Lu₃ScO₆ (R3̄, #148), electron transport
functional: r2SCAN+SOC
thermoelectric power (TEP) at 600 K with doping of 1e+18 per cubic centimetre: -492 μV/K
thermoelectric power (TEP) at 600 K with doping of 1e+19 per cubic centimetre: -296 μV/K
thermoelectric power (TEP) at 600 K with doping of 1e+20 per cubic centimetre: -122 μV/K
thermoelectric power (TEP) at 600 K with doping of 1e+21 per cubic centimetre: -18 μV/K

calcium metaniobate (CaNb₂O₆) (C2/m, #12), p-type transport
functional: HSE06+SOC
thermoelectric power (TEP) at 600 K with doping of 1e+18 per cubic centimetre: 773 μV/K
thermoelectric power (TEP) at 600 K with doping of 1e+19 per cubic centimetre: 575 μV/K
thermoelectric power (TEP) at 600 K with doping of 1e+20 per cubic centimetre: 379 μV/K
thermoelectric power (TEP) at 600 K with doping of 1e+21 per cubic centimetre: 202 μV/K

Na₄SnO₃ (Cc, #9), p-type transport
functional: HSE06+SOC
thermoelectric power (TEP) at 600 K with doping of 1e+18 per cubic centimetre: 697 μV/K
thermoelectric power (TEP) at 600 K with doping of 1e+19 per cubic centimetre: 499 μV/K
thermoelectric power (TEP) at 600 K with doping of 1e+20 per cubic centimetre: 303 μV/K
thermoelectric power (TEP) at 600 K with doping of 1e+21 per cubic centimetre: 122 μV/K

MoP₂O₈ (P2₁2₁2, #18), p-type transport
functional: HSE06+SOC
remark: The holes are so heavy that they may hop rather than move in bands, which the calculation assumes
thermoelectric power (TEP) at 600 K with doping of 1e+18 per cubic centimetre: 806 μV/K
thermoelectric power (TEP) at 600 K with doping of 1e+19 per cubic centimetre: 608 μV/K
thermoelectric power (TEP) at 600 K with doping of 1e+20 per cubic centimetre: 409 μV/K
thermoelectric power (TEP) at 600 K with doping of 1e+21 per cubic centimetre: 207 μV/K

scheelite-type silver pertechnetate, p-type transport
functional: r2SCAN+SOC
thermoelectric power (TEP) at 600 K with doping of 1e+18 per cubic centimetre: 829 μV/K
thermoelectric power (TEP) at 600 K with doping of 1e+19 per cubic centimetre: 631 μV/K
thermoelectric power (TEP) at 600 K with doping of 1e+20 per cubic centimetre: 432 μV/K
thermoelectric power (TEP) at 600 K with doping of 1e+21 per cubic centimetre: 233 μV/K

Al₅Sb₃Te₃ (Pmm2, #25), p-type transport
functional: HSE06+SOC
thermoelectric power (TEP) at 600 K with doping of 1e+18 per cubic centimetre: 571 μV/K
thermoelectric power (TEP) at 600 K with doping of 1e+19 per cubic centimetre: 373 μV/K
thermoelectric power (TEP) at 600 K with doping of 1e+20 per cubic centimetre: 181 μV/K
thermoelectric power (TEP) at 600 K with doping of 1e+21 per cubic centimetre: 38 μV/K

Zn2SnGeN4 (Pmn21), electrons
functional: HSE06+SOC
thermoelectric power (TEP) at 600 K with doping of 1e+18 per cubic centimetre: -361 μV/K
thermoelectric power (TEP) at 600 K with doping of 1e+19 per cubic centimetre: -176 μV/K
thermoelectric power (TEP) at 600 K with doping of 1e+20 per cubic centimetre: -55 μV/K

Mg2C (Fm-3m), holes
functional: r2SCAN+SOC
remark: The undoped crystal's own electrons and holes change the coefficient by 10 μV/K or more up to 10¹⁸ per cm³ at 900 K, and the second set's often at heavier doping and lower temperature too. Those values hang on the gap, and on giving electrons and holes the same relaxation time. r2SCAN usually makes a gap too narrow. HSE06 gives these bands a gap of 1.39 eV
thermoelectric power (TEP) at 600 K with doping of 1e+18 per cubic centimetre: 769 μV/K
thermoelectric power (TEP) at 600 K with doping of 1e+19 per cubic centimetre: 571 μV/K
thermoelectric power (TEP) at 600 K with doping of 1e+20 per cubic centimetre: 373 μV/K
thermoelectric power (TEP) at 600 K with doping of 1e+21 per cubic centimetre: 182 μV/K

ordered BaZr₀.₅Ti₀.₅O₃ (Fm3̄m, #225), electron transport
functional: HSE06+SOC
thermoelectric power (TEP) at 600 K with doping of 1e+18 per cubic centimetre: -698 μV/K
thermoelectric power (TEP) at 600 K with doping of 1e+19 per cubic centimetre: -500 μV/K
thermoelectric power (TEP) at 600 K with doping of 1e+20 per cubic centimetre: -305 μV/K
thermoelectric power (TEP) at 600 K with doping of 1e+21 per cubic centimetre: -132 μV/K

SrCu₂GeS₄ (P3₂21, #154), p-type transport
functional: HSE06+SOC
thermoelectric power (TEP) at 600 K with doping of 1e+18 per cubic centimetre: 605 μV/K
thermoelectric power (TEP) at 600 K with doping of 1e+19 per cubic centimetre: 407 μV/K
thermoelectric power (TEP) at 600 K with doping of 1e+20 per cubic centimetre: 217 μV/K
thermoelectric power (TEP) at 600 K with doping of 1e+21 per cubic centimetre: 77 μV/K

β-BaCu₂S₂, electron transport
functional: HSE06+SOC
thermoelectric power (TEP) at 600 K with doping of 1e+18 per cubic centimetre: -523 μV/K
thermoelectric power (TEP) at 600 K with doping of 1e+19 per cubic centimetre: -328 μV/K
thermoelectric power (TEP) at 600 K with doping of 1e+20 per cubic centimetre: -152 μV/K

Cu₂ZnIn₂S₅ (Cm, #8), p-type transport
functional: HSE06+SOC
thermoelectric power (TEP) at 600 K with doping of 1e+18 per cubic centimetre: 589 μV/K
thermoelectric power (TEP) at 600 K with doping of 1e+19 per cubic centimetre: 391 μV/K
thermoelectric power (TEP) at 600 K with doping of 1e+20 per cubic centimetre: 196 μV/K
thermoelectric power (TEP) at 600 K with doping of 1e+21 per cubic centimetre: 71 μV/K

ordered CuGa₀.₅Al₀.₅S₂ (I4̄, #82), p-type transport
functional: r2SCAN+SOC
thermoelectric power (TEP) at 600 K with doping of 1e+18 per cubic centimetre: 704 μV/K
thermoelectric power (TEP) at 600 K with doping of 1e+19 per cubic centimetre: 507 μV/K
thermoelectric power (TEP) at 600 K with doping of 1e+20 per cubic centimetre: 317 μV/K
thermoelectric power (TEP) at 600 K with doping of 1e+21 per cubic centimetre: 160 μV/K

SrCa₂SbN (P4/mmm, #123), electron transport
functional: r2SCAN+SOC
remark: The undoped crystal's own electrons and holes change the coefficient by 10 μV/K or more up to 10¹⁸ per cm³ at 600 K and up to 10¹⁹ at 900 K, and the second set's often at heavier doping and lower temperature too. Those values hang on the gap, and on giving electrons and holes the same relaxation time. r2SCAN usually makes a gap too narrow. HSE06 gives these bands a gap of 0.87 eV
thermoelectric power (TEP) at 600 K with doping of 1e+18 per cubic centimetre: -477 μV/K
thermoelectric power (TEP) at 600 K with doping of 1e+19 per cubic centimetre: -302 μV/K
thermoelectric power (TEP) at 600 K with doping of 1e+20 per cubic centimetre: -132 μV/K

Bi₃W₂SbO₁₂ (P1, #1), electron transport
functional: HSE06+SOC
thermoelectric power (TEP) at 600 K with doping of 1e+18 per cubic centimetre: -610 μV/K
thermoelectric power (TEP) at 600 K with doping of 1e+19 per cubic centimetre: -413 μV/K
thermoelectric power (TEP) at 600 K with doping of 1e+20 per cubic centimetre: -220 μV/K
thermoelectric power (TEP) at 600 K with doping of 1e+21 per cubic centimetre: -66 μV/K

BaS3 (P21212), holes
functional: r2SCAN+SOC
remark: The undoped crystal's own electrons and holes change the coefficient by 10 μV/K or more up to 10¹⁸ per cm³ at 900 K, and the second set's often at heavier doping and lower temperature too. Those values hang on the gap, and on giving electrons and holes the same relaxation time. r2SCAN usually makes a gap too narrow. HSE06 gives these bands a gap of 1.98 eV
thermoelectric power (TEP) at 600 K with doping of 1e+18 per cubic centimetre: 740 μV/K
thermoelectric power (TEP) at 600 K with doping of 1e+19 per cubic centimetre: 542 μV/K
thermoelectric power (TEP) at 600 K with doping of 1e+20 per cubic centimetre: 344 μV/K
thermoelectric power (TEP) at 600 K with doping of 1e+21 per cubic centimetre: 151 μV/K

La₃SbO₇ (Cmcm, #63), electron transport
functional: r2SCAN+SOC
thermoelectric power (TEP) at 600 K with doping of 1e+18 per cubic centimetre: -527 μV/K
thermoelectric power (TEP) at 600 K with doping of 1e+19 per cubic centimetre: -331 μV/K
thermoelectric power (TEP) at 600 K with doping of 1e+20 per cubic centimetre: -151 μV/K
thermoelectric power (TEP) at 600 K with doping of 1e+21 per cubic centimetre: -42 μV/K

LaYO₂(O₂) (Cm, #8), p-type transport
functional: r2SCAN+SOC
thermoelectric power (TEP) at 600 K with doping of 1e+18 per cubic centimetre: 834 μV/K
thermoelectric power (TEP) at 600 K with doping of 1e+19 per cubic centimetre: 635 μV/K
thermoelectric power (TEP) at 600 K with doping of 1e+20 per cubic centimetre: 438 μV/K
thermoelectric power (TEP) at 600 K with doping of 1e+21 per cubic centimetre: 244 μV/K

K2Hg3Ge2S8 (C2), electrons
functional: HSE06+SOC
thermoelectric power (TEP) at 600 K with doping of 1e+18 per cubic centimetre: -470 μV/K
thermoelectric power (TEP) at 600 K with doping of 1e+19 per cubic centimetre: -275 μV/K
thermoelectric power (TEP) at 600 K with doping of 1e+20 per cubic centimetre: -109 μV/K

Cs2Ni3Se4 (Fmmm), holes
functional: r2SCAN+SOC
remark: The undoped crystal's own electrons and holes change the coefficient by 10 μV/K or more up to 10¹⁸ per cm³ at 600 K and up to 10¹⁹ at 900 K, and the second set's often at heavier doping and lower temperature too. Those values, of which some even have their sign reversed, hang on the gap, and on giving electrons and holes the same relaxation time. r2SCAN usually makes a gap too narrow. HSE06 gives these bands a gap of 1.93 eV
thermoelectric power (TEP) at 600 K with doping of 1e+18 per cubic centimetre: 646 μV/K
thermoelectric power (TEP) at 600 K with doping of 1e+19 per cubic centimetre: 509 μV/K
thermoelectric power (TEP) at 600 K with doping of 1e+20 per cubic centimetre: 312 μV/K
thermoelectric power (TEP) at 600 K with doping of 1e+21 per cubic centimetre: 113 μV/K

C₆H₆CdN₄O₄ (P1̄, #2), electron transport
functional: HSE06+SOC
remark: The electrons are so heavy that they may hop rather than move in bands, which the calculation assumes
thermoelectric power (TEP) at 600 K with doping of 1e+18 per cubic centimetre: -732 μV/K
thermoelectric power (TEP) at 600 K with doping of 1e+19 per cubic centimetre: -534 μV/K
thermoelectric power (TEP) at 600 K with doping of 1e+20 per cubic centimetre: -335 μV/K
thermoelectric power (TEP) at 600 K with doping of 1e+21 per cubic centimetre: -128 μV/K

KSb₂(PO₄)(SO₄)₂ (P1̄, #2), p-type transport
functional: HSE06+SOC
thermoelectric power (TEP) at 600 K with doping of 1e+18 per cubic centimetre: 756 μV/K
thermoelectric power (TEP) at 600 K with doping of 1e+19 per cubic centimetre: 558 μV/K
thermoelectric power (TEP) at 600 K with doping of 1e+20 per cubic centimetre: 359 μV/K
thermoelectric power (TEP) at 600 K with doping of 1e+21 per cubic centimetre: 158 μV/K

Hf₂ON₂ (I4/mmm, #139), p-type transport
functional: HSE06+SOC
thermoelectric power (TEP) at 600 K with doping of 1e+18 per cubic centimetre: 738 μV/K
thermoelectric power (TEP) at 600 K with doping of 1e+19 per cubic centimetre: 539 μV/K
thermoelectric power (TEP) at 600 K with doping of 1e+20 per cubic centimetre: 341 μV/K
thermoelectric power (TEP) at 600 K with doping of 1e+21 per cubic centimetre: 146 μV/K

Ag2Al2GeO6 (C2/m), holes
functional: HSE06+SOC
thermoelectric power (TEP) at 600 K with doping of 1e+18 per cubic centimetre: 720 μV/K
thermoelectric power (TEP) at 600 K with doping of 1e+19 per cubic centimetre: 522 μV/K
thermoelectric power (TEP) at 600 K with doping of 1e+20 per cubic centimetre: 324 μV/K
thermoelectric power (TEP) at 600 K with doping of 1e+21 per cubic centimetre: 132 μV/K